formula & space group & theory & result \\
\hline
Al$_{2}$CaO$_{6}$Th & R32 & DFT (r2SCAN) & volume of the conventional unit cell (hexagonal axes) 313.2 Å³; number of formula units Z 3 \\
CdPtSc$_{2}$Zn$_{2}$ & Amm2 & DFT-PBEsol & volume of the conventional unit cell (24 atoms) 415.1 Å³ \\
HfO$_{6}$Sc$_{2}$Sr & P4/mmm & DFT-PBEsol & volume of the conventional unit cell 124.0 Å³; number of atoms in the cell 10 \\
BeHBr & Cmc21 & r2SCAN+rVV10 & volume of the conventional unit cell 196.0 Å³; number of atoms in the cell 12 \\
LuNbO4 & I41/amd & DFT-PBEsol & volume of the conventional unit cell 327.6 Å³; number of atoms in the cell 24 \\
O$_{8}$Ti$_{3}$Zr & P$\bar{4}$m2 & PET-OMat-S (machine-learned potential) & volume of the conventional unit cell 126.2 Å³; number of formula units Z 1; volume per atom 10.52 Å³ \\
C$_{2}$Ge$_{3}$La$_{2}$SiTa$_{4}$ & I4mm & DFT-PBEsol & volume of the conventional unit cell 424.2 Å³; number of atoms in the cell 24 \\
CdPb$_{4}$S$_{3}$Se$_{2}$ & I4/mmm & PET-OMat-S (machine-learned potential) & volume of the conventional unit cell 548.5 Å³; number of atoms in the cell 20 \\
ordered ZnS$_{0.75}$Te$_{0.25}$ & R3m & MACE-MPA-0 (machine-learned potential) & volume of the conventional unit cell (hexagonal axes, 24 atoms) 534.8 Å³; volume per atom 22.29 Å³ \\
Cu$_{3}$ScSe$_{3}$ & R$\bar{3}$ & DFT (r2SCAN) & volume of the conventional unit cell (hexagonal axes) 775.7 Å³; number of atoms in the cell 42 \\
ClInTe & P2$_{1}$/c & r2SCAN+rVV10 & volume of the conventional unit cell (24 atoms) 756.2 Å³ \\
CsPdTe & P2$_{1}$/c & r2SCAN+rVV10 & volume of the conventional unit cell (12 atoms) 411.2 Å³ \\
LuOs2 & P63/mmc & DFT-PBEsol & volume of the conventional unit cell 204.3 Å³; number of atoms in the cell 12; volume per atom 17.03 Å³ \\
LiNi3 & Pm-3m & DFT (r2SCAN) & volume of the conventional unit cell (4 atoms) 42.08 Å³ \\
Al$_{2}$BN$_{6}$Y$_{3}$ & P3m1 & DFT-PBE & volume of the conventional unit cell (Z = 1) 165.5 Å³; volume per atom 13.79 Å³ \\
CrIrNi$_{3}$ & P2$_{1}$/m & DFT (r2SCAN) & volume of the conventional unit cell 117.8 Å³; number of formula units Z 2; volume per atom 11.78 Å³ \\
C$_{3}$Hf$_{2}$Ta & P$\bar{3}$m1 & AM05 & volume of the conventional unit cell (6 atoms) 70.13 Å³ \\
Cl$_{4}$CsH$_{2}$K & I422 & OFR2 & volume of the conventional unit cell 416.3 Å³; number of formula units Z 2 \\
Br$_{6}$Cu$_{2}$Mo & R$\bar{3}$ & r2SCAN+rVV10 & volume of the conventional unit cell (hexagonal axes) 687.8 Å³; number of atoms in the cell 27; volume per atom 25.48 Å³ \\
Ca3AsIBr2 & P4/mmm, tetragonal & hybrid DFT (HSE06) & volume of the conventional unit cell 221.1 Å³; number of atoms in the cell 7 \\
Ga$_{2}$Pt$_{4}$ScTa & P$\bar{6}$m2 & DFT-PBEsol & volume of the conventional unit cell (Z = 1) 131.2 Å³ \\
ClO$_{4}$PSb$_{4}$ & C2/m & DFT-PBE & volume of the conventional unit cell (Z = 2) 358.2 Å³ \\
MgS & F-43m & r2SCAN+D3 & volume of the conventional unit cell (Z = 4) 178.8 Å³ \\
C$_{5}$Nb$_{4}$Ta & I4/m & PET-OMAD-S (machine-learned potential) & volume of the conventional unit cell 220.3 Å³; number of formula units Z 2 \\